| Formula | Space group | Theory | Remark | Result |
|---|---|---|---|---|
| triclinic Y$_{11}$Lu$_5$O$_{24}$ | P1, No. 1 | DFT (r2SCAN) | - | unit cell volume (40 atoms) 584.0 Å³ |
| orthorhombic ordered AgCl$_{0.5}$I$_{0.25}$Br$_{0.25}$ | Ama2, No. 40 | GFN1-xTB (tight binding) | - | unit cell volume 983.8 Å³; number of atoms in the cell 32; volume per atom 30.74 Å³ |
| rhombohedral InKS$_2$ | R$\bar{3}$m, No. 166 | WC | - | unit cell volume (hexagonal axes) 287.2 Å³; number of formula units Z 3 |
| hexagonal Pt$_3$NaB | P6/mmm, No. 191 | PET-OMAD-S (machine-learned potential) | - | unit cell volume (Z = 2) 145.8 Å³; volume per atom 14.58 Å³ |
| tetragonal Ni$_2$CoSi$_6$ | I4/mmm, No. 139 | MS2 | - | unit cell volume (Z = 2) 231.3 Å³ |
| tetragonal Zn$_2$ZrY | P4/mmm, No. 123 | SevenNet-0 (machine-learned potential) | - | unit cell volume (Z = 1) 83.18 Å³ |
| rhombohedral AlY$_3$S | R$\bar{3}$m, No. 166 | vdW-DF2 | - | unit cell volume (hexagonal axes, 15 atoms) 428.4 Å³ |
| monoclinic Ti$_3$NbO$_8$ | P2/m, No. 10 | PET-OMat-S (machine-learned potential) | - | unit cell volume (Z = 1) 133.2 Å³ |
| trigonal ordered Mg$_{0.25}$Hg$_{0.25}$Zn$_{0.5}$Se | P3m1, No. 156 | PET-OMat-S (machine-learned potential) | - | unit cell volume 209.4 Å³; number of atoms in the cell 8; volume per atom 26.17 Å³ |
| monoclinic Ca$_3$Al$_2$GaSi$_2$TaO$_{14}$ | C2, No. 5 | DFT (r2SCAN) | - | unit cell volume (Z = 2) 553.5 Å³ |
| Mg3Pt5 | Cmmm | r2SCAN+rVV10 | - | unit cell volume 242.7 Å³; number of atoms in the cell 16 |
| orthorhombic NiTa$_3$Ge$_2$Si$_2$ | Pmm2, No. 25 | MACE-MPA-0 (machine-learned potential) | doubtful: it relaxed to a cell whose proportions differ from the given one's by over 8% | unit cell volume 123.3 Å³; number of atoms in the cell 8; volume per atom 15.42 Å³ |
| Mg3Al14O24 | Cm | hybrid DFT (HSE06) | - | unit cell volume 766.7 Å³; number of formula units Z 2; volume per atom 9.350 Å³ |
| cubic GaZr$_3$ | Pm$\bar{3}$m, No. 221 | DFT (LDA) | - | unit cell volume (4 atoms) 76.92 Å³; volume per atom 19.23 Å³ |
| orthorhombic Cd$_2$AuLa | Cmcm, No. 63 | DFT (r2SCAN) | - | unit cell volume 387.7 Å³; number of atoms in the cell 16; volume per atom 24.23 Å³ |
| rhombohedral GaS | R$\bar{3}$m, No. 166 | PBE+D3(BJ) | - | unit cell volume (hexagonal axes, Z = 6) 258.0 Å³; volume per atom 21.50 Å³ |
| hexagonal AlAgPtY$_3$Mg$_3$ | P$\bar{6}$, No. 174 | SevenNet-0 (machine-learned potential) | - | unit cell volume 206.0 Å³; number of formula units Z 1; volume per atom 22.89 Å³ |
| tetragonal NiRh$_4$Ti$_3$ | P4/mmm, No. 123 | DFT (r2SCAN) | - | unit cell volume (Z = 1) 112.7 Å³; volume per atom 14.09 Å³ |
| Ir2ScNa3O9 | C2/c | DFT (r2SCAN) | - | unit cell volume (Z = 4) 682.8 Å³; volume per atom 11.38 Å³ |
| orthorhombic Al$_3$Th$_3$Si | Imm2, No. 44 | DFT-PBEsol | - | unit cell volume 334.7 Å³; number of atoms in the cell 14 |
| tetragonal RuNi | P4/mmm, No. 123 | PET-OMat-S (machine-learned potential) | - | unit cell volume 24.67 Å³; number of atoms in the cell 2; volume per atom 12.33 Å³ |
| Ti2Ir | I4/mmm | PET-OMat-S (machine-learned potential) | - | unit cell volume (Z = 2) 92.83 Å³; volume per atom 15.47 Å³ |
| hexagonal Co$_4$LaC | P6/mmm, No. 191 | DFT-PBE | - | unit cell volume 151.8 Å³; number of atoms in the cell 12; volume per atom 12.65 Å³ |
| α-PbO2-type SnO2 | Pbcn | LDA+U | - | unit cell volume 142.2 Å³; number of atoms in the cell 12; volume per atom 11.85 Å³ |